Simulation summary

formula	space group	functional	result
CoFe3V2(PO4)6	P1	r2SCAN+U	average Bader volume of Co 7.7 Å3; average Bader volume of Fe 7.5 Å3; average Bader volume of V 9.0 Å3; average Bader volume of P 2.8 Å3; average Bader volume of O 14.8 Å3
rhombohedral BaIn$_{2}$As$_{2}$	#166	r2SCAN+rVV10	average Bader volume of Ba 27.4 Å3; average Bader volume of In 27.1 Å3; average Bader volume of As 33.8 Å3
monoclinic C$_{5}$H$_{4}$CuN$_{2}$O$_{4}$	#14	r2SCAN+rVV10	average Bader volume of Cu 9.7 Å3; average Bader volume of C 7.9 Å3; average Bader volume of O 14.8 Å3; average Bader volume of N 14.4 Å3; average Bader volume of H 4.7 Å3
Y3RhIr2In2Sn	Amm2	r²SCAN	average Bader volume of Y 15.1 Å3; average Bader volume of Rh 22.4 Å3; average Bader volume of Ir 28.7 Å3; average Bader volume of In 21.4 Å3; average Bader volume of Sn 22.1 Å3
hexagonal YCo$_{3}$B$_{2}$	#191	r²SCAN	average Bader volume of Y 13.0 Å3; average Bader volume of Co 11.4 Å3; average Bader volume of B 8.6 Å3
hexagonal LaYPd$_{4}$Ge$_{2}$	#187	r²SCAN	average Bader volume of La 21.5 Å3; average Bader volume of Y 14.9 Å3; average Bader volume of Pd 20.4 Å3; average Bader volume of Ge 19.3 Å3
tetragonal Sc$_{2}$MnGe$_{2}$	#127	r²SCAN	average Bader volume of Sc 11.8 Å3; average Bader volume of Mn 18.5 Å3; average Bader volume of Ge 24.4 Å3
orthorhombic Ca$_{2}$AlSi	#38	r²SCAN	average Bader volume of Ca 15.9 Å3; average Bader volume of Al 30.2 Å3; average Bader volume of Si 42.1 Å3
cubic Fr$_{2}$LiEuCl$_{6}$	#225	r2SCAN+rVV10	average Bader volume of Fr 40.2 Å3; average Bader volume of Li 3.8 Å3; average Bader volume of Eu 16.6 Å3; average Bader volume of Cl 31.9 Å3
tetragonal Ir$_{2}$InGa	#123	r²SCAN	average Bader volume of Ir 18.8 Å3; average Bader volume of In 14.0 Å3; average Bader volume of Ga 9.7 Å3
MgCd3(CO3)4	R-3	r²SCAN	average Bader volume of Mg 4.8 Å3; average Bader volume of Cd 14.1 Å3; average Bader volume of C 3.0 Å3; average Bader volume of O 13.2 Å3
YbB2O4Cl	P-1	r²SCAN	average Bader volume of Yb 13.2 Å3; average Bader volume of B 1.5 Å3; average Bader volume of O 14.1 Å3; average Bader volume of Cl 28.4 Å3
rhombohedral Pd$_{3}$In$_{2}$Se$_{2}$	#166	r²SCAN	average Bader volume of Pd 17.9 Å3; average Bader volume of In 19.6 Å3; average Bader volume of Se 23.0 Å3
tetragonal MnAgZn	#129	r²SCAN	average Bader volume of Mn 13.9 Å3; average Bader volume of Ag 17.4 Å3; average Bader volume of Zn 14.5 Å3
orthorhombic Mg$_{2}$In$_{5}$Bi	#55	r²SCAN	average Bader volume of Mg 9.0 Å3; average Bader volume of In 29.4 Å3; average Bader volume of Bi 38.5 Å3
tetragonal Co$_{5}$RhPt$_{2}$	#107	r²SCAN	average Bader volume of Co 10.3 Å3; average Bader volume of Rh 14.7 Å3; average Bader volume of Pt 17.4 Å3